{"compound": "Pu3Co", "space_group": "#63", "method": "r²SCAN", "magnitude of the spin contribution to the cobalt magnetic moment in the presence of SOC [μ_B]": 1.15}
{"compound": "Sr2CoPtO6", "space_group": "#14", "method": "r2SCAN+U", "magnitude of the spin contribution to the cobalt magnetic moment in the presence of SOC [μ_B]": 2.92, "magnitude of the spin contribution to the platinum magnetic moment in the presence of SOC [μ_B]": 0.33, "magnitude of the spin contribution to the oxygen magnetic moment in the presence of SOC [μ_B]": 0.18, "total spin magnetization with SOC [μB per formula unit]": 4.70}
{"compound": "Cu2FeSbO6", "space_group": "#1", "method": "r2SCAN+U", "magnitude of the spin contribution to the copper magnetic moment in the presence of SOC [μ_B]": 0.69, "magnitude of the spin contribution to the iron magnetic moment in the presence of SOC [μ_B]": 3.95}
{"compound": "NaWF6", "space_group": "#2", "method": "r2SCAN+U+rVV10", "magnitude of the spin contribution to the tungsten magnetic moment in the presence of SOC [μ_B]": 0.42}
{"compound": "BaPuPt2As2", "space_group": "P-3m1", "method": "r²SCAN", "magnitude of the spin contribution to the plutonium magnetic moment in the presence of SOC [μ_B]": 4.56}
{"compound": "Hf2FeCoIr2Ga2", "space_group": "#115", "method": "r²SCAN", "magnitude of the spin contribution to the iron magnetic moment in the presence of SOC [μ_B]": 1.74, "magnitude of the spin contribution to the cobalt magnetic moment in the presence of SOC [μ_B]": 1.43}
{"compound": "TaMnNi6", "space_group": "P4/mmm", "method": "r²SCAN", "magnitude of the spin contribution to the manganese magnetic moment in the presence of SOC [μ_B]": 3.77, "magnitude of the spin contribution to the nickel magnetic moment in the presence of SOC [μ_B]": 0.23, "total spin magnetization with SOC [μB per formula unit]": 4.97}
{"compound": "CoPt6Ga", "space_group": "#123", "method": "r²SCAN", "magnitude of the spin contribution to the cobalt magnetic moment in the presence of SOC [μ_B]": 2.40}
{"compound": "CsAmCl3", "space_group": "P4/mbm", "method": "r2SCAN+rVV10", "magnitude of the spin contribution to the americium magnetic moment in the presence of SOC [μ_B]": 6.34, "total spin magnetization with SOC [μB per formula unit]": 6.86}
{"compound": "PuSBr", "space_group": "#59", "method": "r2SCAN+rVV10", "magnitude of the spin contribution to the plutonium magnetic moment in the presence of SOC [μ_B]": 4.57}
{"compound": "TlRhNpSe3", "space_group": "#63", "method": "r2SCAN+rVV10", "magnitude of the spin contribution to the neptunium magnetic moment in the presence of SOC [μ_B]": 3.01, "total spin magnetization with SOC [μB per formula unit]": 0.09}
{"compound": "Na4ScNp3S8", "space_group": "#166", "method": "r²SCAN", "magnitude of the spin contribution to the neptunium magnetic moment in the presence of SOC [μ_B]": 3.48, "total spin magnetization with SOC [μB per formula unit]": 11.62}
{"compound": "Co2Pt3", "space_group": "#139", "method": "r²SCAN", "magnitude of the spin contribution to the cobalt magnetic moment in the presence of SOC [μ_B]": 2.22, "magnitude of the spin contribution to the platinum magnetic moment in the presence of SOC [μ_B]": 0.34, "total spin magnetization with SOC [μB per formula unit]": 5.21}
{"compound": "Hf3Fe2Si3", "space_group": "#63", "method": "r²SCAN", "magnitude of the spin contribution to the iron magnetic moment in the presence of SOC [μ_B]": 1.85}
{"compound": "MnPtCuZn", "space_group": "F-43m", "method": "r²SCAN", "magnitude of the spin contribution to the manganese magnetic moment in the presence of SOC [μ_B]": 3.94}
{"compound": "Na3Y3PaS8", "space_group": "#166", "method": "r²SCAN", "magnitude of the spin contribution to the protactinium magnetic moment in the presence of SOC [μ_B]": 0.81, "total spin magnetization with SOC [μB per formula unit]": 0.93}
{"compound": "USbS4", "space_group": "#10", "method": "r2SCAN+rVV10", "magnitude of the spin contribution to the uranium magnetic moment in the presence of SOC [μ_B]": 1.10}
{"compound": "CoRhSn4", "space_group": "#15", "method": "r²SCAN", "magnitude of the spin contribution to the cobalt magnetic moment in the presence of SOC [μ_B]": 0.62}
{"compound": "KNpO2(CO3)", "space_group": "#194", "method": "r2SCAN+U", "magnitude of the spin contribution to the neptunium magnetic moment in the presence of SOC [μ_B]": 1.49}
{"compound": "NaOsTeO6", "space_group": "#149", "method": "r²SCAN", "magnitude of the spin contribution to the osmium magnetic moment in the presence of SOC [μ_B]": 1.24}
{"compound": "CeGdOs2P2O2", "space_group": "#99", "method": "r²SCAN", "magnitude of the spin contribution to the cerium magnetic moment in the presence of SOC [μ_B]": 0.64, "magnitude of the spin contribution to the gadolinium magnetic moment in the presence of SOC [μ_B]": 6.82, "total spin magnetization with SOC [μB per formula unit]": 6.32}
{"compound": "CsTl2CeF6", "space_group": "#14", "method": "r2SCAN+U", "magnitude of the spin contribution to the cerium magnetic moment in the presence of SOC [μ_B]": 0.92, "total spin magnetization with SOC [μB per formula unit]": 0.99}
{"compound": "Ba2Mn3Bi2O2", "space_group": "#139", "method": "r²SCAN", "magnitude of the spin contribution to the manganese magnetic moment in the presence of SOC [μ_B]": 4.17}
{"compound": "Hf2Co2Ir2ZnIn", "space_group": "#115", "method": "r²SCAN", "magnitude of the spin contribution to the cobalt magnetic moment in the presence of SOC [μ_B]": 1.39}